DFT results

band alignment (HSE06, as a correction to r2SCAN+rVV10) predicts that the (0001) facet of SbSiTe3 (space group R-3) (against: water) has a margin for making hydrogen at pH 7 by HSE06 of 0.11 eV, a margin for making oxygen at pH 7 by HSE06 of -0.41 eV and a limiting margin for splitting neutral water by HSE06 of -0.41 eV.